{"formula": "Ge₂Sb₂Te₅(0001) (P3̄m1) on top of Cs₂GeF₆(111) (Fm3̄m)", "xc": "r2SCAN+rVV10 with HSE06 band edges", "valence offset (film less substrate) [eV]": 5.36, "conduction offset (film less substrate) [eV]": -3.10}
{"formula": "Zn₄Ir₄Ba₃", "sg": "#217", "xc": "DFT-HSE06", "calculated band gap [eV]": 0.0}
{"formula": "RhLiK₂Cl₆", "sg": "#164", "xc": "r2SCAN+rVV10", "distance to the next valence band [eV]": 0.00}
{"formula": "1L SnO contacted by Bi(011̄2)", "xc": "r2SCAN+rVV10", "unrelaxed work of separation [J/m²]": 0.299, "spacing [Å]": 3.44, "work function of the contact [eV]": 4.09, "change of vacuum level on adding the sheet [eV]": -0.0698}
{"formula": "Lu₃CO₂", "sg": "#15", "case": "(100)-oriented surface", "xc": "DFT-r2SCAN", "work function [eV]": 3.2}
{"formula": "Sn₂S₃O₁₂", "sg": "#2", "xc": "r2SCAN+rVV10", "nearest neighbours (S–O) [Å]": 1.43, "nearest neighbours (Sn–O) [Å]": 2.02}
{"formula": "ZnIrRhV", "sg": "#25", "xc": "DFT-r2SCAN", "elastic constant (C11) [GPa]": 334, "elastic constant (C12) [GPa]": 168, "elastic constant (C13) [GPa]": 208, "elastic constant (C22) [GPa]": 337, "elastic constant (C23) [GPa]": 207, "elastic constant (C33) [GPa]": 273}
{"formula": "NaI3O8", "sg": "P-4", "case": "N on O's site, site 4h at 0.09 0.73 0.14", "xc": "r2SCAN with HSE06 band edges", "remark": "further charges may be stable", "transition level above valence band (+3/+2) [eV]": 1.68, "transition level below conduction band (+3/+2) [eV]": 2.97, "transition level above valence band (+2/-1) [eV]": 1.95, "transition level below conduction band (+2/-1) [eV]": 2.70}